DFT results

pyrochlore Er₂V₂O₇ was studied in r2SCAN+U, where its compression modulus equals 219 GPa.
HgGa₂TeSe₃ in P1 was studied in r2SCAN+rVV10, where its average Bader volume of Hg equals 26.7 Å^3, its average Bader volume of Ga equals 15.5 Å^3, its average Bader volume of Te equals 37.0 Å^3 and its average Bader volume of Se equals 31.7 Å^3.